Li2TeBr6 in R-3 by rVV10 → unit cell volume (hexagonal axes, Z = 3) 743.9 Å³
MoWS₄ in P6̄m2 by r2SCAN+rVV10 → volume of the conventional unit cell 108.7 Å³, number of formula units Z 1, volume per atom 18.11 Å³
rock salt calcium selenide in Fm3̄m by PBEsol+D3(BJ) → conventional cell volume (Z = 4) 196.2 Å³
Ca3MgLa2Pt4 in C222 by r²SCAN → conventional cell volume (20 atoms) 488.2 Å³
InPd₉Sb₂ in P3̄m1 by HSE → unit-cell volume (Z = 1) 192.2 Å³
Ga₂SeS₂ in I4₁md by r2SCAN+rVV10 → cell volume V 486.6 Å³, number of atoms in the cell 20
CuCaP in P6₃/mmc by r²SCAN → unit cell volume 109.9 Å³, number of atoms in the cell 6
AgPdHfSi₂ in I4̄m2 by r²SCAN → volume of the unit cell 161.0 Å³, number of formula units Z 2
PtRh in R3̄m by GGA-PBEsol → unit cell volume (hexagonal axes, 6 atoms) 85.54 Å³
Ga₄Sb₃Bi in Pmm2 by GGA-PBEsol → volume of the conventional unit cell (8 atoms) 234.7 Å³
Ba3HfTa4O15 in Pc by r²SCAN → unit cell volume (46 atoms) 646.3 Å³, volume per atom 14.05 Å³
PtSn₂S₆ in C2/m by r2SCAN+D3(BJ) → cell volume 388.8 Å³, number of formula units Z 2, volume per atom 21.60 Å³